DFT results

crystal	space group	system	functional	result
orthorhombic calcium metavanadate (CaV2O6)	Pmn21	-	r²SCAN	cell volume per atom 13.5 Å^3/atom
monoclinic Pd3Bi2S2	C2/m	-	HSE06 + SOC	intrinsic carrier concentration at 300 K 1.4e+21 cm^-3; intrinsic carrier concentration at 600 K 1.4e+21 cm^-3; intrinsic carrier concentration at 900 K 1.5e+21 cm^-3
hexagonal PbNb3S6	P63/mcm	neutral sulfur monovacancy, S-rich growth conditions	r²SCAN	energy of formation with atoms fixed at their unrelaxed positions 3.72 eV
tetragonal Ag2InAlTe4	I-4	light: sun, lifetime: 1, gap: HSE06, bands: semilocal	AMSET (on r2SCAN's bands)	μ_e in the photovoltaic cell 785.2 cm2/V·s; μ_p in the cell 76.0 cm2/V·s